Simulation summary

[r2SCAN] ScZr2Ru3 (P4/mmm): average net Bader charge per Sc atom = 1.53 e, average net Bader charge per Zr atom = 1.55 e, average net Bader charge per Ru atom = -1.54 e
[r2SCAN] FeCr (Cmme): average net Bader charge per Cr atom = 0.11 e, average net Bader charge per Fe atom = -0.11 e